Crystal & Space group & System & Method & Remark & Result \\
\hline
Sr2Pt4P3 & I-4m2, no. 119 & - & r2SCAN & - & CIE 1976 lightness 71; CIE a* 2; yellowness (b*) 6; CIELAB chroma C* 7 \\
Rh2TaIn & P4/mmm, no. 123 & - & r2SCAN & - & D(E_F) with spin-orbit interaction 0.57 per eV per atom \\
BaMn2(PO4)2 & R-3, no. 148 & - & r2SCAN+U & - & shear modulus of elasticity 41.5 GPa; elastic modulus (E) 104 GPa; Poisson ratio (ν) 0.26; volumetric mass density 4.41 g/cm³; bulk modulus under hydrostatic loading 61.7 GPa; A^U 0.98 \\
MnCoP & Pnma, no. 62 & - & r2SCAN & - & spin polarization P at the Fermi energy -48 % \\
ScZr2Bi & Cmcm, no. 63 & - & PBEsol & - & volumetric mass density 7.72 g/cm³; E_compound − E_competing phases -19 meV/atom; density of states at the Fermi energy 0.90 per eV per atom \\
ordered Sc2Se0.5S2.5 & C2/m, no. 12 & Sc-site vacancy (VSc), 4i Wyckoff site with reduced coordinates (0.49, 0, 0.73) & r2SCAN with HSE06 band edges & further charges may be stable & (1+/2−) level relative to the valence band maximum 0.68 eV; (1+/2−) level's depth below the conduction band minimum 0.31 eV; (2−/3−) level relative to the valence band maximum 0.81 eV; (2−/3−) level's depth below the conduction band minimum 0.19 eV \\
Zn2Hg3STe4 & Cm & - & Stillinger-Weber (force field) & - & isotropic shear modulus μ (Hill approximation) 17.36 GPa; isotropic Young's modulus in the Voigt–Reuss–Hill (VRH) scheme 46.75 GPa; frequency of the highest optical mode at Γ in the computed cell 392.2 1/cm; Poisson's ratio (Voigt–Reuss–Hill average) 0.346; longitudinal wave speed c_L in a polycrystal 3.212 km/s; shear sound speed (polycrystalline) 1.557 km/s \\
ordered AgGa0.5Al0.5Te2 & I-4, no. 82 & - & r2SCAN+rVV10 & - & splitting of the top two valence bands 0.12 eV \\